DFT results

compound  symmetry  method  electron effective mass for density of states calculations [mₑ]  electron effective density of states (Nc) at 300 K [cm⁻³]  energy difference from the first conduction band to the next with the same spin [eV]  valence-band hole effective mass [mₑ]  m*_DOS,h [mₑ]  N_V (300 K) [cm⁻³]
Li2LaNpTe4  #10  r²SCAN+rVV10  0.89  2.1e+19  0.01  1.3  1.6  5.1e+19